Formula & Space group & Functional & Energy of formation [eV per atom] \\
\hline
ScRhAs & Pnma & r2SCAN meta-GGA & -1.21 \\